At the r²SCAN+rVV10 level, the (11-1) surface of Mg2Cd2Te3Se (C2) shows a surface semilocal electron affinity of 3.94 eV and a surface semilocal ionisation energy of 5.90 eV.

At the r²SCAN+rVV10 level, the (001) surface of Sb8Se3S9 (P-1) shows a surface semilocal electron affinity of 4.04 eV and a surface semilocal ionisation energy of 5.34 eV.

According to r²SCAN+rVV10, the Li₄Ta₃NbO₁₂(10-10) surface (R3, no. 146) (remark: from the mean of two faces 0.4 eV apart) has a surface semilocal electron affinity of 4.00 eV and a surface semilocal ionisation energy of 8.17 eV.

At the r²SCAN+rVV10 level, the (10-10) surface of Na3Ca3AlSb4 (P63mc) shows a surface semilocal electron affinity of 2.04 eV and a surface semilocal ionisation energy of 2.64 eV.

At the r²SCAN+rVV10 level, the NaTbSe₂(10-14) surface (R-3m, no. 166) (remark: about 1.8 eV less on a face of like energy; 4f levels left out) shows a surface semilocal electron affinity of 3.11 eV and a surface semilocal ionisation energy of 5.26 eV.